Computed values

V4MoMn3 (#123) | r2SCAN meta-GGA | resistivity times mean free path along worst axis: 334 ×10⁻¹⁶ Ω m²
NiGaGe(100) (#216), top layer Ni, then GaGe | r2SCAN meta-GGA | work function: 4.11 eV
EuSbBS4 (#62) | r2SCAN meta-GGA | net moment: 1.00 μB/atom
Nb2CS MAX phase | r2SCAN meta-GGA | permittivity at 633 nm (ε1): -12 | permittivity at 633 nm (ε2): 16
glassy Si28.5Mg16O20.5N35 | r2SCAN with HSE06's shift (remark: a learned potential made the glass) | calculated Tauc gap: 4.703 eV | refractive index at 633 nm: 1.864
TiV2MoO6 (#146), (11-20) biaxial strain, ε∥ = +2.4%, ε⊥ = 0 | DFT (PBEsol) (remark: doubtful) | net moment: 0.20 μB/atom
Y5ZrIr6 (Cmmm) | r2SCAN meta-GGA | interband ε2 (0.5 eV): 74 | interband ε2 (0.75 eV): 61 | interband ε2 (1 eV): 42 | interband ε2 (1.25 eV): 28 | interband ε2 (1.5 eV): 19 | interband ε2 (2 eV): 11
KAlTe2 (#122) | G0W0 with spin-orbit coupling | calculated band gap: 3.47 eV